Computed values

Within r2SCAN, Ca4NF5 (Immm) (remark: without LO-TO splitting) is found to have a highest optical phonon frequency at Γ of 501 cm-1. Within r²SCAN+U+rVV10, WO₃N₂H₄ (P3₂21) (remark: has imaginary modes; without LO-TO splitting) is found to have a highest optical phonon frequency at Γ of 3378 cm-1. BaCdGeTe₄ (Ama2) was studied in r2SCAN, where its enthalpy of formation equals -0.81 eV per atom. a ZrNb₅C₄(112̄) slab (C2/m) was studied in r2SCAN, where its WF equals 3.80 eV. Within r2SCAN, K₂AsOF₅ (I4mm) is found to have an effective hole mass parallel to the ab plane of 6.7 m_e and a hole effective mass along [001] of 9.5 m_e. Cu₂AlSe₃ (Cc) was studied in r2SCAN, where its resistivity × MFP, worst axis equals 36.0 ×10⁻¹⁶ Ω m². Ta₂Mn₃Au (P6₃/mmc) was studied in MACE-MPA-0 (machine-learned potential), where its enthalpy of formation equals -0.05 eV per atom. CsV3O6(TeO3)2 (P63) was studied in r2SCAN, where its occupation n_5p per Cs atom equals 6.0, its centroid of the occupied Cs 5p PDOS (E_VBM = 0) equals -5.88 eV, its occupation n_3d per V atom equals 2.9, its centroid of the occupied V 3d PDOS (E_VBM = 0) equals -3.17 eV, its occupation n_5s per Te atom equals 1.3 and its centroid of the occupied Te 5s PDOS (E_VBM = 0) equals -7.85 eV.